First-principles data

Within VASP (PBE+U), the Ca impurity in 700-nm-thick Ga15In21N36 with a doping concentration of 1 × 10¹⁷ cm⁻³ is found to have a level above the valence edge of 0.4412 eV, a log10 of the SRH lifetime of -8.51 s, an open-circuit voltage of 0.953 V, a solar efficiency of 7.76 % and a log10 of the dark current of -16.4 A/cm².
Within VASP (PBE+U), calcium in Al2Ga28In6N36 is found to have a level above the valence edge of 0.5647 eV, a log10 of the hole capture coefficient of -5.76 cm³/s, a DLTS peak temperature of 247 K and a luminescence energy of 1.59 eV.
Within VASP (PBE+U), Ca in 30 nm of Ga20In16N36 is found to have a level above the valence edge of 0.4694 eV, a barrier to electron capture of 0.484 eV, a log10 of the SRH lifetime of -4.09 s and a log10 of the internal quantum efficiency at 10 A/cm² of 1.94 %.
strontium in Al26Ga10N36 was studied in VASP (PBE+U), where its level above the valence edge equals 1.317 eV, its log10 of the hole capture coefficient equals -9.37 cm³/s, its DLTS peak temperature equals 679 K and its radiative electron capture coefficient equals 0.0746 10⁻¹³ cm³/s.
Within VASP (PBE+U), C in Al6Ga30N36 is found to have a level above the valence edge of 1.004 eV, a DLTS peak temperature of 462 K, a luminescence energy of 2.22 eV and a radiative electron capture coefficient of 0.438 10⁻¹³ cm³/s.
Mg in Al16Ga16In4N36 was studied in VASP (HSE06 on PBE+U geometries), where its level above the valence edge equals 0.3432 eV, its barrier to hole capture equals 0.00616 eV, its log10 of the hole capture coefficient equals -5.09 cm³/s and its luminescence energy equals 2.76 eV.
Within VASP (HSE06 on PBE+U geometries), C in a 4 nm thick Ga18In18N36 layer is found to have a level above the valence edge of 0.8991 eV, a log10 of the SRH lifetime of -9.05 s and an internal quantum efficiency at 1000 A/cm² of 8.15 %.
barium complexed with oxygen in Ga35In1N36 was studied in VASP (HSE06 on PBE+U geometries), where its level above the valence edge equals 0.8591 eV, its luminescence energy equals 1.84 eV and its radiative electron capture coefficient equals 0.901 10⁻¹³ cm³/s.
carbon in Al10Ga26N36 was studied in VASP (PBE+U), where its level above the valence edge equals 1.075 eV, its DLTS peak temperature equals 498 K, its luminescence energy equals 2.36 eV and its radiative electron capture coefficient equals 0.408 10⁻¹³ cm³/s.
beryllium complexed with arsenic in Al8Ga28N36 was studied in VASP (PBE+U), where its level above the valence edge equals 1.100 eV, its DLTS peak temperature equals 549 K, its luminescence energy equals 2.26 eV and its radiative electron capture coefficient equals 0.670 10⁻¹³ cm³/s.
Mg in AlN was studied in VASP (PBE+U), where its level above the valence edge equals 0.7225 eV and its luminescence energy equals 4.29 eV.
Within VASP (HSE06 on PBE+U geometries), the Be–S defect in a layer of Ga21In15N36 of thickness 10 nm is found to have a level above the valence edge of 0.3064 eV, a log10 of the SRH lifetime of -6.62 s and an internal quantum efficiency at 1000 A/cm² of 47.7 %.
phosphorus in Al8Ga28N36 was studied in VASP (PBE+U), where its level above the valence edge equals 0.1099 eV, its log10 of the hole capture coefficient equals -6.67 cm³/s, its DLTS peak temperature equals 57.5 K and its luminescence energy equals 3.43 eV.
Sr in a 10 nm thick Ga28In8N36 layer was studied in VASP (PBE+U), where its level above the valence edge equals 0.8368 eV, its barrier to electron capture equals 0.625 eV, its log10 of the SRH lifetime equals -3.68 s and its log10 of the internal quantum efficiency at 10 A/cm² equals 1.93 %.
Within VASP (PBE+U), C in Al25Ga5In6N36 is found to have a level above the valence edge of 1.316 eV, a log10 of the hole capture coefficient of -9.74 cm³/s, a DLTS peak temperature of 676 K and a radiative electron capture coefficient of 0.293 10⁻¹³ cm³/s.
antimony in GaN was studied in HSE06 with charge correction, and PBE+U band edges corrected to HSE06, where its level above the valence edge equals 1.188 eV and its luminescence energy equals 1.77 eV.
Ba in a 30 nm thick Ga25In11N36 layer was studied in HSE06 with charge correction, with the valence edge from PBE+U shifted to HSE06, where its level above the valence edge equals 1.121 eV.
the Be–As defect in a layer of Ga20In16N36 of thickness 25 nm was studied in VASP (PBE+U), where its level above the valence edge equals 1.034 eV.
mercury in Al11Ga21In4N36 was studied in VASP (PBE), where its level above the valence edge equals 0.4776 eV, its barrier to hole capture equals 0.299 eV, its DLTS peak temperature equals 269 K and its luminescence energy equals 2.75 eV.